DFT (LDA) predicts that PtPN3 (space group Amm2) (remark: doubtful: it relaxed to a cell whose proportions differ from the given one's by over 8%) has a unit cell volume (10 atoms) of 141.3 Å³.

r2SCAN+rVV10 gives Ni3ZnC (space group Pm-3m) a unit cell volume (5 atoms) of 51.54 Å³.

DFT (r2SCAN) predicts that Ba2Mg7 (space group R-3m) has a unit cell volume (hexagonal axes) of 1672 Å³ and a number of atoms in the cell of 54.

PBE+D3(BJ) gives HfSiTe4 (space group Cmc21) a cell volume V of 654.4 Å³, a number of formula units Z of 4 and a volume per atom of 27.27 Å³.

DFT-PBE predicts that Mg2PBr (space group P-6m2) has a volume of the conventional unit cell (Z = 1) of 99.96 Å³.

r2SCAN+rVV10 predicts that GeICl (space group Pnma) has a cell volume (Z = 4) of 362.5 Å³ and a volume per atom of 30.21 Å³.

DFT (r2SCAN) gives CaNbO3 (space group P-1) a cell volume (Z = 2) of 130.4 Å³ and a volume per atom of 13.04 Å³.

DFT (r2SCAN) gives sodium orthogermanate (space group I-42m) a cell volume (18 atoms) of 248.9 Å³.

DFT (LDA) gives MoSiC2 (space group P6_3mc) a unit-cell volume (8 atoms) of 90.62 Å³ and a volume per atom of 11.33 Å³.

PET-OMat-S+D3(BJ) (machine-learned potential) predicts that ordered BaZnSe1.5S0.5 (space group Pm) has a volume of the unit cell (8 atoms) of 271.3 Å³.

DFT-PBEsol predicts that Au4Cu4Ge (space group I4/mmm) has a volume of the unit cell of 263.6 Å³ and a number of atoms in the cell of 18.

r2SCAN+rVV10 predicts that InAlTeO6 (space group P312) has a volume of the unit cell (9 atoms) of 98.64 Å³.

DFT (r2SCAN) predicts that ordered K0.5Li0.5F (space group P4/nmm) has a unit cell volume of 105.0 Å³, a number of atoms in the cell of 8 and a volume per atom of 13.13 Å³.

r2SCAN+U predicts that TlAgPuBr6 (space group P-31c) has a unit cell volume of 656.5 Å³ and a number of atoms in the cell of 18.

PBE+U gives NaCr4F13 (space group I-4) a conventional cell volume (36 atoms) of 415.1 Å³.

DFT-PBE predicts that ordered PbZr0.5Ti0.5O3 (space group R3m) has a cell volume V (hexagonal axes) of 416.0 Å³ and a number of atoms in the cell of 30.